Calculated properties

cubic spinel Ge3N4, vacant N site by r²SCAN with HSE06 band edges → zero phonon line (electron capture at charge +2) 2.52 eV, mean phonon energy (electron capture at charge +2) 51 meV, emission peak if radiative (electron capture at charge +2) 1.69 eV
Ba3Hf2O7 [I4/mmm], Hf on Ba's site, site 4e at 0 0 0.19 by r²SCAN with HSE06 band edges (remark: further charges may be stable) → zero phonon line (hole capture at charge +1) 4.36 eV, relaxation energy (hole capture at charge +1) 1.91 eV, mean phonon energy (hole capture at charge +1) 35 meV, lower bound on the Huang Rhys factor (hole capture at charge +1) 54.3, classical barrier to nonradiative capture (hole capture at charge +1) 0.78 eV, emission peak if radiative (hole capture at charge +1) 2.44 eV
FeSi2 [Cmce], C dopant on a Si site, site 16g at 0.13 0.04 0.73 by r²SCAN with HSE06 band edges → zero phonon line (electron capture at charge +1) 1.21 eV, relaxation energy (electron capture at charge +1) 0.20 eV, mean phonon energy (electron capture at charge +1) 48 meV, emission peak if radiative (electron capture at charge +1) 1.01 eV
RbMoO3(IO3) [Pna21], vacant O site, site 4a at 0.06 0.52 0.97 by r²SCAN with HSE06 band edges (remark: further charges may be stable) → zero phonon line (hole capture at charge +1) 2.62 eV, relaxation energy (hole capture at charge +1) 0.78 eV, mean phonon energy (hole capture at charge +1) 81 meV, classical barrier to nonradiative capture (hole capture at charge +1) 1.08 eV, emission peak if radiative (hole capture at charge +1) 1.84 eV, emission width at 300 K (hole capture at charge +1) 0.62 eV